K9Fe2S7 (space group P213) by r2SCAN+rVV10 => incompressibility 26 GPa
Cu2MgSnS4 (space group No. 121) by r2SCAN meta-GGA => incompressibility 71 GPa
Ga3SiCN3 (space group Pm) by r2SCAN meta-GGA => incompressibility 205 GPa
Rh5Pt (space group No. 189) by r2SCAN meta-GGA => incompressibility 278 GPa